Crystal & Symmetry & Method & Remark & Total spin moment [μB/formula unit] \\
\hline
PrRu4P12 & Im-3 & DFT-LDA & 4f moments left out & 0.00 \\
ScIrH3 & P-3m1 & r2SCAN meta-GGA & - & 0.00 \\
Sr7Mg & Fm-3m & r2SCAN meta-GGA & - & 0.00 \\
MnIrPt4Al2 & R-3m & DFT (PBEsol) & another spin order may be lower & 4.14 \\